Computed values

| Crystal | Space group | Method | Result |
|---|---|---|---|
| In9Al2GaN12 (indium aluminum gallium nitride) | No. 157 | DFT (LDA) | volume of the conventional unit cell (Z = 1) 337.7 Å³ |
| Pb2ZrNbO6 (lead zirconium niobium oxide) | No. 225 | MACE-MPA-0 (machine-learned potential) | volume of the conventional unit cell 573.4 Å³; number of formula units Z 4 |
| chalcopyrite copper aluminum selenide | - | hybrid DFT (HSE06) | volume of the conventional unit cell 350.2 Å³; number of formula units Z 4 |
| CsMn2F6 | P41212 | r2SCAN+rVV10 | volume of the conventional unit cell (36 atoms) 576.4 Å³ |
| intermetallic Sc4Au3In | No. 166 | r2SCAN+SOC | volume of the conventional unit cell (hexagonal axes, Z = 3) 479.1 Å³ |
| RbCdClBr2 | No. 11 | PET-OMAD-S (machine-learned potential) | volume of the conventional unit cell (Z = 2) 317.7 Å³ |
| ZrTiTe4 (zirconium titanium telluride) | No. 10 | r2SCAN+D3(BJ) | volume of the conventional unit cell 172.8 Å³; number of formula units Z 1 |
| intermetallic Mn5Pd | No. 164 | PET-OMat-S (machine-learned potential) | volume of the conventional unit cell 71.66 Å³; number of formula units Z 1; volume per atom 11.94 Å³ |
| Tl2U2Se5 (thallium uranium selenide) | No. 64 | r2SCAN+rVV10 | volume of the conventional unit cell 999.0 Å³; number of formula units Z 4; volume per atom 27.75 Å³ |
| intermetallic Fe2CoNi | No. 123 | EAM (force field) | volume of the conventional unit cell 45.81 Å³; number of atoms in the cell 4; volume per atom 11.45 Å³ |
| CdHg2Se3 (cadmium mercury selenide) | No. 156 | TM | volume of the conventional unit cell (6 atoms) 174.2 Å³; volume per atom 29.03 Å³ |
| intermetallic ScCu3 | No. 225 | hybrid DFT (HSE06) | volume of the conventional unit cell 232.2 Å³; number of formula units Z 4; volume per atom 14.51 Å³ |
| LaIr2Si (lanthanum iridium silicide) | No. 141 | DFT-PBE | volume of the conventional unit cell (Z = 8) 614.7 Å³ |
| LiVO2 (lithium vanadium oxide) | No. 12 | r2SCAN+U | volume of the conventional unit cell 71.52 Å³; number of atoms in the cell 8 |
| Sc4SbP2S | No. 65 | hybrid DFT (HSE06) | volume of the conventional unit cell 318.0 Å³; number of formula units Z 2 |
| Ru2NiSi6 (ruthenium nickel silicide) | No. 139 | PET-OMat-S (machine-learned potential) | volume of the conventional unit cell (18 atoms) 263.5 Å³; volume per atom 14.64 Å³ |
| Ta4N3 (tantalum nitride) | No. 139 | optB88-vdW | volume of the conventional unit cell (Z = 2) 167.4 Å³ |
| AlSiTe3 | No. 148 | HSE06+D3 | volume of the conventional unit cell (hexagonal axes, Z = 6) 801.9 Å³ |
| Li3GaC3 (lithium gallium carbide) | No. 164 | r2SCAN+rVV10 | volume of the conventional unit cell 172.6 Å³; number of formula units Z 2 |
| LuNiZn4 | P-6m2 | DFT-PBEsol | volume of the conventional unit cell 90.35 Å³; number of formula units Z 1 |
| K3Ru2O6 | R3 | DFT (r2SCAN) | volume of the conventional unit cell (hexagonal axes, 66 atoms) 1050 Å³; volume per atom 15.91 Å³ |
| ScHf2Rh3 | P4/mmm | TM | volume of the conventional unit cell (6 atoms) 101.1 Å³; volume per atom 16.85 Å³ |
| CdHg2ZnS4 (cadmium mercury zinc sulfide) | No. 8 | DFT-PBE | volume of the conventional unit cell (16 atoms) 398.5 Å³ |
| gold monofluoride (AuF) | No. 225 | DFT-PBEsol | volume of the conventional unit cell 119.6 Å³; number of formula units Z 4; volume per atom 14.95 Å³ |